Within PBEsol, FeOsBi$_2$I$_2$ (P2/m, No. 10) is found to have a volume of the unit cell (6 atoms) of 142.6 Å³. Within PET-MAD-S 1.6 (machine-learned potential), ZrTi$_2$VC$_4$ (C2/m, No. 12) is found to have a volume of the unit cell of 170.5 Å³ and a number of formula units Z of 2. Within r2SCAN, antiperovskite Ba$_3$SnO is found to have a volume of the unit cell of 163.2 Å³ and a number of atoms in the cell of 5. ZrRhPdAu (Pmmm, No. 47) was studied in r2SCAN, where its volume of the unit cell equals 65.13 Å³, its number of formula units Z equals 1 and its volume per atom equals 16.28 Å³. Within r2SCAN, D011 NiAl$_3$ is found to have a volume of the unit cell of 228.6 Å³, a number of atoms in the cell of 16 and a volume per atom of 14.28 Å³. Within r²SCAN+SOC, LaPtSb (P6$_3$/mmc, No. 194) is found to have a volume of the unit cell of 153.0 Å³, a number of atoms in the cell of 6 and a volume per atom of 25.50 Å³. Within PBEsol, wurtzite AgBr is found to have a volume of the unit cell (4 atoms) of 115.6 Å³. Within PBE, Li$_4$AgI$_5$ (Cc, No. 9) is found to have a volume of the unit cell of 1360 Å³ and a number of formula units Z of 4. Within MACE-MPA-0 (machine-learned potential), ScZn$_2$SbO$_6$ (R3, No. 146) is found to have a volume of the unit cell (hexagonal axes, 30 atoms) of 344.9 Å³. Within r2SCAN, LaTa$_2$O$_6$ (Fm$\bar{3}$m, No. 225) is found to have a volume of the unit cell of 498.2 Å³ and a number of formula units Z of 4. hexagonal YLuAl6 (P-6m2) was studied in PBEsol, where its volume of the unit cell (Z = 1) equals 149.2 Å³. Within MACE-MPA-0 (machine-learned potential), BaSr$_2$S$_3$ (C2/c, No. 15) is found to have a volume of the unit cell of 718.0 Å³ and a number of formula units Z of 4.